Q: What does r²SCAN give for orthorhombic ordered PdGe0.5Si0.5 (space group Pmn2_1)?
A: The principal component of the electric field gradient at the germanium site is -6.72 ×10²¹ V/m², the Ge quadrupolar asymmetry parameter ηQ is 0.10, the Ge NQCC (absolute value) is 31.8 MHz, the frequency of the uppermost Ge NQR line is 5.30 MHz, the principal component of the electric field gradient at the silicon site is -2.40 ×10²¹ V/m² and the Si quadrupolar asymmetry parameter ηQ is 0.44.

Q: What does r²SCAN+rVV10 give for orthorhombic KP7 (space group Pbcm)?
A: The principal component of the electric field gradient at the potassium site is -1.34 ×10²¹ V/m², the K quadrupolar asymmetry parameter ηQ is 0.01, the K NQCC (absolute value) is 1.95 MHz and the frequency of the uppermost K NQR line is 0.974 MHz.

Q: What does r²SCAN+U give for Tutton salt Tl2Cu(SO4)2·6H2O?
A: The principal component of the electric field gradient at the thallium site is 2.96 ×10²¹ V/m², the Tl quadrupolar asymmetry parameter ηQ is 0.67, the principal component of the electric field gradient at the copper site is -21.9 ×10²¹ V/m², the Cu quadrupolar asymmetry parameter ηQ is 0.37, the Cu NQCC (absolute value) is 116 MHz and the frequency of the uppermost Cu NQR line is 59.5 MHz.

Task: estimate the r²SCAN result for trigonal Hf2MoC3 (space group P-3m1).
Answer: principal component of the electric field gradient at the hafnium site 3.98 ×10²¹ V/m², Hf quadrupolar asymmetry parameter ηQ 0.00, Hf NQCC (absolute value) 324 MHz, frequency of the uppermost Hf NQR line 69.5 MHz, principal component of the electric field gradient at the molybdenum site -7.24 ×10²¹ V/m² and Mo quadrupolar asymmetry parameter ηQ 0.00

Q: What does r²SCAN give for Mg3TeO6 (space group P21/c)?
A: The principal component of the electric field gradient at the tellurium site is -0.75 ×10²¹ V/m² and the Te quadrupolar asymmetry parameter ηQ is 1.

Task: estimate the r²SCAN+rVV10 result for orthorhombic BaZnS2 (space group Pnma).
Answer: principal component of the electric field gradient at the barium site 2.29 ×10²¹ V/m², Ba quadrupolar asymmetry parameter ηQ 0.41, Ba NQCC (absolute value) 13.0 MHz, frequency of the uppermost Ba NQR line 6.70 MHz, principal component of the electric field gradient at the zinc site 2.07 ×10²¹ V/m² and Zn quadrupolar asymmetry parameter ηQ 0.99

Task: estimate the r²SCAN result for tetragonal YbHCl (space group P4/nmm).
Answer: principal component of the electric field gradient at the hydrogen site 0.028 ×10²¹ V/m², H quadrupolar asymmetry parameter ηQ 0.00, H NQCC (absolute value) 0.0019 MHz, frequency of the uppermost H NQR line 0.0014 MHz, principal component of the electric field gradient at the chlorine site -1.55 ×10²¹ V/m² and Cl quadrupolar asymmetry parameter ηQ 0.00

Task: estimate the r²SCAN result for Co3Ni2Rh2 (space group C2/m).
Answer: principal component of the electric field gradient at the nickel site -0.63 ×10²¹ V/m², Ni quadrupolar asymmetry parameter ηQ 0.48, Ni NQCC (absolute value) 2.48 MHz, frequency of the uppermost Ni NQR line 1.29 MHz, principal component of the electric field gradient at the rhodium site -1.23 ×10²¹ V/m² and Rh quadrupolar asymmetry parameter ηQ 0.41

Q: What does r²SCAN+U give for monoclinic Rb2WCl2F4 (space group C2/m)?
A: The principal component of the electric field gradient at the chlorine site is 12.5 ×10²¹ V/m², the Cl quadrupolar asymmetry parameter ηQ is 0.04, the Cl NQCC (absolute value) is 24.7 MHz, the frequency of the uppermost Cl NQR line is 12.3 MHz, the principal component of the electric field gradient at the fluorine site is 7.96 ×10²¹ V/m² and the F quadrupolar asymmetry parameter ηQ is 0.66.

Q: What does r²SCAN+U give for rhombohedral Mg2FeNbO6 (space group R3)?
A: The principal component of the electric field gradient at the iron site is 3.67 ×10²¹ V/m², the Fe quadrupolar asymmetry parameter ηQ is 0.00, the principal component of the electric field gradient at the niobium site is 4.19 ×10²¹ V/m², the Nb quadrupolar asymmetry parameter ηQ is 0.00, the Nb NQCC (absolute value) is 32.4 MHz and the frequency of the uppermost Nb NQR line is 5.41 MHz.

Task: estimate the r²SCAN+U result for tetragonal Ce4ThO9 (space group I-4).
Answer: principal component of the electric field gradient at the thorium site -7.57 ×10²¹ V/m², Th quadrupolar asymmetry parameter ηQ 0.00, Th NQCC (absolute value) 569 MHz and frequency of the uppermost Th NQR line 171 MHz

Q: What does r²SCAN+rVV10 give for Cs2CuScBr6 (space group Fm-3m)?
A: The principal component of the electric field gradient at the cesium site is 0.00 ×10²¹ V/m², the principal component of the electric field gradient at the copper site is 0.00 ×10²¹ V/m², the principal component of the electric field gradient at the scandium site is 0.00 ×10²¹ V/m², the principal component of the electric field gradient at the bromine site is 19.4 ×10²¹ V/m², the Br quadrupolar asymmetry parameter ηQ is 0.00 and the Br NQCC (absolute value) is 145 MHz.

Task: estimate the r²SCAN result for tetragonal BaPd4Ag2 (space group I4/mmm).
Answer: principal component of the electric field gradient at the barium site -3.81 ×10²¹ V/m², Ba quadrupolar asymmetry parameter ηQ 0.00, Ba NQCC (absolute value) 21.7 MHz, frequency of the uppermost Ba NQR line 10.9 MHz, principal component of the electric field gradient at the palladium site -5.63 ×10²¹ V/m² and Pd quadrupolar asymmetry parameter ηQ 0.88

Task: estimate the r²SCAN result for Ta3RhAl2C (space group Fd-3m).
Answer: principal component of the electric field gradient at the tantalum site -22.4 ×10²¹ V/m², Ta quadrupolar asymmetry parameter ηQ 0.27, Ta NQCC (absolute value) 1715 MHz, frequency of the uppermost Ta NQR line 365 MHz, principal component of the electric field gradient at the rhodium site -3.68 ×10²¹ V/m² and Rh quadrupolar asymmetry parameter ηQ 0.00

Task: estimate the r²SCAN result for monoclinic AgTiF5 (space group C2/c).
Answer: principal component of the electric field gradient at the silver site 4.41 ×10²¹ V/m², Ag quadrupolar asymmetry parameter ηQ 0.92, principal component of the electric field gradient at the titanium site 8.21 ×10²¹ V/m², Ti quadrupolar asymmetry parameter ηQ 0.35, Ti NQCC (absolute value) 49.0 MHz and frequency of the uppermost Ti NQR line 10.4 MHz

Q: What does r²SCAN+U+rVV10 give for monoclinic CsYCo2Br8 (space group C2/m)?
A: The principal component of the electric field gradient at the cesium site is -5.46 ×10²¹ V/m², the Cs quadrupolar asymmetry parameter ηQ is 0.99, the Cs NQCC (absolute value) is 0.453 MHz, the frequency of the uppermost Cs NQR line is 0.087 MHz, the principal component of the electric field gradient at the yttrium site is -1.56 ×10²¹ V/m² and the Y quadrupolar asymmetry parameter ηQ is 0.00.

Q: What does r²SCAN+rVV10 give for TlAsH2Cl8 (space group P-1)?
A: The principal component of the electric field gradient at the hydrogen site is 0.73 ×10²¹ V/m², the H quadrupolar asymmetry parameter ηQ is 0.22, the H NQCC (absolute value) is 0.051 MHz and the frequency of the uppermost H NQR line is 0.041 MHz.

Q: What does r²SCAN give for Au2InGe (space group R-3m)?
A: The principal component of the electric field gradient at the indium site is 0.21 ×10²¹ V/m², the In quadrupolar asymmetry parameter ηQ is 0.00, the In NQCC (absolute value) is 3.99 MHz, the frequency of the uppermost In NQR line is 0.665 MHz, the principal component of the electric field gradient at the germanium site is 4.03 ×10²¹ V/m² and the Ge quadrupolar asymmetry parameter ηQ is 0.00.

Q: What does r²SCAN+U give for La2CuPdO6 (space group P21/c)?
A: The principal component of the electric field gradient at the lanthanum site is -10.3 ×10²¹ V/m², the La quadrupolar asymmetry parameter ηQ is 0.25, the La NQCC (absolute value) is 51.4 MHz, the frequency of the uppermost La NQR line is 10.9 MHz, the principal component of the electric field gradient at the copper site is -19.8 ×10²¹ V/m² and the Cu quadrupolar asymmetry parameter ηQ is 0.07.

Q: What does r²SCAN+U give for cubic Sr4Fe3ReO12 (space group Im-3m)?
A: The principal component of the electric field gradient at the strontium site is 5.48 ×10²¹ V/m², the Sr quadrupolar asymmetry parameter ηQ is 0.00, the Sr NQCC (absolute value) is 40.4 MHz, the frequency of the uppermost Sr NQR line is 6.74 MHz, the principal component of the electric field gradient at the iron site is 10.0 ×10²¹ V/m² and the Fe quadrupolar asymmetry parameter ηQ is 0.00.

Q: What does r²SCAN give for orthorhombic caesium orthovanadate (Cs3VO4) (space group Pnma)?
A: The principal component of the electric field gradient at the vanadium site is -1.13 ×10²¹ V/m², the V quadrupolar asymmetry parameter ηQ is 0.79, the V NQCC (absolute value) is 1.42 MHz and the frequency of the uppermost V NQR line is 0.285 MHz.

Q: What does r²SCAN give for orthorhombic Te2SO4F6 (space group P2_12_12_1)?
A: The principal component of the electric field gradient at the sulfur site is -0.74 ×10²¹ V/m², the S quadrupolar asymmetry parameter ηQ is 0.18, the S NQCC (absolute value) is 1.25 MHz and the frequency of the uppermost S NQR line is 0.628 MHz.

Q: What does r²SCAN+rVV10 give for Ba2Sn2As2P (space group C2/m)?
A: The principal component of the electric field gradient at the barium site is -4.84 ×10²¹ V/m², the Ba quadrupolar asymmetry parameter ηQ is 0.61, the Ba NQCC (absolute value) is 27.6 MHz, the frequency of the uppermost Ba NQR line is 14.6 MHz, the principal component of the electric field gradient at the tin site is 4.93 ×10²¹ V/m² and the Sn quadrupolar asymmetry parameter ηQ is 0.52.

Q: What does r²SCAN give for Zr2As2SeS (space group Imm2)?
A: The principal component of the electric field gradient at the arsenic site is 20.4 ×10²¹ V/m², the As quadrupolar asymmetry parameter ηQ is 0.39, the As NQCC (absolute value) is 153 MHz, the frequency of the uppermost As NQR line is 78.6 MHz, the principal component of the electric field gradient at the selenium site is 1.55 ×10²¹ V/m² and the Se quadrupolar asymmetry parameter ηQ is 0.55.